Y3TaN4 in Cmmm by r²SCAN => interband ε2 (0.5 eV) 31, interband ε2 (0.75 eV) 8.8, interband ε2 (1 eV) 15, interband ε2 (1.25 eV) 6.1, interband ε2 (1.5 eV) 4.6, interband ε2 (2 eV) 1.6
LiPd2Au5 in I4/mmm by r²SCAN => interband ε2 (0.5 eV) 38, interband ε2 (0.75 eV) 28, interband ε2 (1 eV) 19, interband ε2 (1.25 eV) 18, interband ε2 (1.5 eV) 21, interband ε2 (2 eV) 14
Y3Zn9In2 in Immm by r²SCAN => interband ε2 (0.5 eV) 81, interband ε2 (0.75 eV) 57, interband ε2 (1 eV) 40, interband ε2 (1.25 eV) 31, interband ε2 (1.5 eV) 27, interband ε2 (2 eV) 19
TiSbS4 in P2/m by r2SCAN+rVV10 => interband ε2 (3 eV) 4.6, interband ε2 (5 eV) 11
TaNb2In in Cmmm by r²SCAN => interband ε2 (0.5 eV) 53, interband ε2 (0.75 eV) 33, interband ε2 (1 eV) 32, interband ε2 (1.25 eV) 34, interband ε2 (1.5 eV) 28, interband ε2 (2 eV) 22
Zr2BCl2 in R-3m by r2SCAN+rVV10 => interband ε2 (3 eV) 4.5, interband ε2 (5 eV) 7.6
YHfNi2As2 in P6_3/mmc by r²SCAN => interband ε2 (3 eV) 12, interband ε2 (5 eV) 11
Y2Ga2Sn in P4/mbm by r²SCAN => interband ε2 (0.5 eV) 74, interband ε2 (0.75 eV) 47, interband ε2 (1 eV) 36, interband ε2 (1.25 eV) 44, interband ε2 (1.5 eV) 27, interband ε2 (2 eV) 25